| compound | functional | remark | result |
|---|---|---|---|
| amorphous Si90H10 at 2.199 g/cm³ | r2SCAN+rVV10 | a learned potential made the glass; this method failed its lab check; its conductivities tend to be low | Allen-Feldman thermal conductivity (600 K) 0.703 W/(m K) |
| B61C31N8 glass (at.%, 1.539 g/cm3) | r2SCAN+rVV10 | a learned potential made the glass; this method failed its lab check; its conductivities tend to be low | Allen-Feldman thermal conductivity (100 K) 0.362 W/(m K); Allen-Feldman thermal conductivity (150 K) 0.600 W/(m K); Allen-Feldman thermal conductivity (200 K) 0.814 W/(m K); Allen-Feldman thermal conductivity (250 K) 0.993 W/(m K); Allen-Feldman thermal conductivity (400 K) 1.33 W/(m K); Allen-Feldman thermal conductivity (500 K) 1.46 W/(m K) |
| SiO0.82N0.79 glass | r2SCAN+rVV10 | a learned potential made the glass; this method failed its lab check; its conductivities tend to be low | Allen-Feldman thermal conductivity (600 K) 1.44 W/(m K) |
| Si0.95Sr0.05O0.09N1.24 glass | r2SCAN+rVV10 | a learned potential made the glass; this method failed its lab check; its conductivities tend to be low | Allen-Feldman thermal conductivity (600 K) 1.66 W/(m K) |
| amorphous Sb17Te51Se32 | r2SCAN+rVV10 | a learned potential made the glass; this method failed its lab check; its conductivities tend to be low | Allen-Feldman thermal conductivity (600 K) 0.157 W/(m K) |
| ZnO–Ga2O3–SiO2 glass (70.8 mol% ZnO, 12.4 mol% Ga2O3, 16.9 mol% SiO2) | r2SCAN+rVV10 | a learned potential made the glass; this method failed its lab check; its conductivities tend to be low | Allen-Feldman thermal conductivity (600 K) 0.788 W/(m K) |
| amorphous C63Si32H5 at 2.841 g/cm³ | r2SCAN+rVV10 | a learned potential made the glass; this method failed its lab check; its conductivities tend to be low | Allen-Feldman thermal conductivity (600 K) 1.54 W/(m K) |
| SiO2–BaO–MgO glass (59 mol% SiO2, 28 mol% BaO, 13 mol% MgO) | r2SCAN+rVV10 | a learned potential made the glass; this method failed its lab check; its conductivities tend to be low | Allen-Feldman thermal conductivity (100 K) 0.327 W/(m K); Allen-Feldman thermal conductivity (150 K) 0.427 W/(m K); Allen-Feldman thermal conductivity (200 K) 0.497 W/(m K); Allen-Feldman thermal conductivity (250 K) 0.547 W/(m K); Allen-Feldman thermal conductivity (400 K) 0.636 W/(m K); Allen-Feldman thermal conductivity (500 K) 0.669 W/(m K) |